Crystal; Space group; System; Functional; Remark; Result; measured
chernovite-(Y) (YAsO4); -; As self-interstitial; r²SCAN with HSE06 band edges; -; "zero phonon line (electron capture at charge +2) 3.42 eV; relaxation energy (electron capture at charge +2) 0.68 eV; mean phonon energy (electron capture at charge +2) 116 meV; classical barrier to nonradiative capture (electron capture at charge +2) 2.77 eV; emission peak if radiative (electron capture at charge +2) 2.74 eV; emission width at 300 K (electron capture at charge +2) 0.67 eV"; -
TiN (001)/rock salt-type MgO (110) interface; -; -; r²SCAN+rVV10; this method failed a lab check: a work of adhesion's change between two substrates; "work of separation 1.28 J/m²; work of adhesion (at most twice the metal's surface energy) 1.28 J/m²; contact angle 106 degrees"; -
BaAg5 (11-21) deposited on BeS (110); -; -; r²SCAN+rVV10; this method failed a lab check: work of separation; work of separation 0.565 J/m²; -
(102)-oriented tetragonal Cr5B3 surface; I4/mcm; treated as non-magnetic; DFT (r2SCAN); -; surface energy 3.50 J/m2; -
orthorhombic CaRhS3; Cmcm; -; SevenNet-l3i5 (machine-learned potential); doubtful: it relaxed to a cell whose proportions differ from the given one's by over 8%; lowest optical phonon at the zone centre (negative if imaginary) 65.54 cm⁻¹; -
orthorhombic WO3; Pbcm; -; DFT (r2SCAN); -; "lattice thermal conductivity along a at 300 K by the Boltzmann equation in r2SCAN 9.01 W/(m K); lattice thermal conductivity along b at 300 K by the Boltzmann equation in r2SCAN 6.54 W/(m K); lattice thermal conductivity along c at 300 K by the Boltzmann equation in r2SCAN 5.42 W/(m K); free path beyond which half of the heat is carried at 300 K by the Boltzmann equation in r2SCAN 14.7 nm; mean lattice thermal conductivity with one isotope of each element at 300 K by the Boltzmann equation in r2SCAN 7.00 W/(m K); share of the heat-carrying phonons' scattering that is by four-phonon collisions at 300 K by the Boltzmann equation in r2SCAN 7.0 %"; -
Tl3Cu3Ta2S8; C2; Ti on Ta's site, in the growth that favours it most; r²SCAN+rVV10 with HSE06 band edges; further charges may be stable; "formation energy with Fermi level at valence band top (charge +1) 1.56 eV; formation energy with Fermi level at valence band top (charge 0) 1.06 eV; formation energy with Fermi level at valence band top (charge -1) 1.29 eV"; -
2H-GaP; -; (11-20) plane strained biaxially by -1.5%; DFT (PBEsol); -; "lowest optical phonon at the zone centre (negative if imaginary) 69.40 cm⁻¹; mean lattice thermal conductivity at 300 K 108.5 W/(m K); lattice thermal conductivity across the c axis at 300 K 111.7 W/(m K); lattice thermal conductivity along the c axis at 300 K 102.3 W/(m K); mean lattice thermal conductivity at 300 K with a single isotope of each element 120.1 W/(m K)"; "GaP (F-43m): thermal conductivity = 0.77 W/(cm K) (300 K, n-type); unstrained GaP (F-43m): thermal conductivity = 79.5 W/(m K) (298 K); unstrained GaP (cubic, F-43m): thermal conductivity = 0.77 W/(cm K) (300 K)"